Simulation summary

DFT-r2SCAN gives Li3CuSiS4 in Pnma a conventional cell volume of 628.6 Å³ and a number of atoms in the cell of 36.
DFT-PBE predicts that MgSn2CdO4 in Imm2 has a unit-cell volume of 291.9 Å³ and a number of formula units Z of 2.
GFN1-xTB (tight binding) predicts that Si2CGe in P3m1 has a volume of the conventional unit cell (16 atoms) of 264.1 Å³.
MACE-MPA-0 (machine-learned potential) predicts that Ag2InAu in P4mm has a unit cell volume (Z = 1) of 77.54 Å³ and a volume per atom of 19.39 Å³.
DFT (LDA) predicts that RuPt2CoGe2 in P-6m2 has a unit cell volume (Z = 1) of 80.56 Å³.
r²SCAN+U gives sodium hexafluorogallate in C2/m a unit cell volume (Z = 2) of 247.2 Å³.
vdW-DF2 predicts that zinc fluorotitanate in Fm-3m has a unit cell volume of 500.1 Å³ and a number of atoms in the cell of 32.
DFT-PBEsol predicts that Cu2RhIr3Sc6 in Cm has a unit cell volume of 391.2 Å³ and a number of formula units Z of 2.